{"formula": "KCuO2", "sg": "Cmcm", "xc": "PBEsol", "unit cell volume [Å³]": 276.4, "number of formula units Z": 4}
{"formula": "SrN3F", "sg": "P21/m", "xc": "PET-MAD-S 1.6+D3(BJ) (machine-learned potential)", "cell volume V (Z = 2) [Å³]": 142.9}
{"formula": "WMoS2Se2", "sg": "P-6m2", "xc": "LDA", "unit cell volume (6 atoms) [Å³]": 109.7}
{"formula": "TiMoPt2Al4", "sg": "Pmmm", "xc": "r2SCAN+SOC", "cell volume [Å³]": 119.2, "number of atoms in the cell": 8, "volume per atom [Å³]": 14.90}
{"formula": "WFeB", "sg": "Fmmm", "xc": "PET-OMat-S (machine-learned potential)", "unit cell volume [Å³]": 265.2, "number of formula units Z": 8}
{"formula": "C20H40CuN6O8", "sg": "P-1", "xc": "r2SCAN+rVV10", "conventional cell volume [Å³]": 604.5, "number of atoms in the cell": 75}
{"formula": "YInWO6", "sg": "P42nm", "xc": "r2SCAN", "volume of the unit cell (18 atoms) [Å³]": 232.9}
{"formula": "AlB2As3", "sg": "P3m1", "xc": "rSCAN", "volume of the unit cell (Z = 1) [Å³]": 99.70, "volume per atom [Å³]": 16.62}
{"formula": "NiAl3", "sg": "P-6m2", "xc": "MEAM (force field)", "remark": "doubtful: it relaxed to a cell whose proportions differ from the given one's by over 8%", "unit-cell volume (4 atoms) [Å³]": 58.93}
{"formula": "GaC6", "sg": "P6/mmm", "xc": "PET-OMat-S (machine-learned potential)", "remark": "doubtful: it relaxed to a cell whose proportions differ from the given one's by over 8%", "cell volume V [Å³]": 114.6, "number of atoms in the cell": 7}
{"formula": "Mo2Al3", "sg": "I4/mmm", "xc": "LDA", "unit-cell volume [Å³]": 147.7, "number of atoms in the cell": 10}
{"formula": "Nb2Pd4Pt", "sg": "C2/m", "xc": "r2SCAN", "unit cell volume [Å³]": 217.7, "number of formula units Z": 2}
{"formula": "VTiSi2", "sg": "Pmmm", "xc": "PBE", "volume of the unit cell [Å³]": 55.24, "number of atoms in the cell": 4}
{"formula": "Cs2TeF6", "sg": "P31c", "xc": "HSE06", "unit-cell volume [Å³]": 402.7, "number of atoms in the cell": 18, "volume per atom [Å³]": 22.37}
{"formula": "YCd4SbO4", "sg": "P4/mmm", "xc": "MACE-MPA-0 (machine-learned potential)", "cell volume (Z = 1) [Å³]": 187.1}
{"formula": "Pb6CdTe7", "sg": "I4/mmm", "xc": "PBEsol", "unit cell volume [Å³]": 912.2, "number of atoms in the cell": 28}
{"formula": "Al4AsSb3", "sg": "Fmm2", "xc": "HSE06", "unit cell volume [Å³]": 883.0, "number of formula units Z": 4}
{"formula": "Sr3Nb2As4", "sg": "C2/c", "xc": "r2SCAN", "cell volume V [Å³]": 999.7, "number of atoms in the cell": 36}
{"formula": "Mo4Cr", "sg": "I4/m", "xc": "PET-OMat-S (machine-learned potential)", "unit cell volume [Å³]": 150.0, "number of formula units Z": 2}
{"formula": "Rb2Mn2O3(SeO3)2", "sg": "R3m", "xc": "PBE+U", "volume of the conventional unit cell (hexagonal axes, 45 atoms) [Å³]": 702.9, "volume per atom [Å³]": 15.62}
{"formula": "HfTaN", "sg": "P3m1", "xc": "r2SCAN", "volume of the conventional unit cell [Å³]": 42.79, "number of atoms in the cell": 3}
{"formula": "Ba5Sb4", "sg": "Cmce", "xc": "r2SCAN", "volume of the conventional unit cell [Å³]": 1498, "number of formula units Z": 4}
{"formula": "Ga2Se3", "sg": "C2221", "xc": "HSE06", "unit cell volume (Z = 4) [Å³]": 501.8}
{"formula": "CaNiSn2Ge", "sg": "I4mm", "xc": "PBEsol", "cell volume V (10 atoms) [Å³]": 213.6}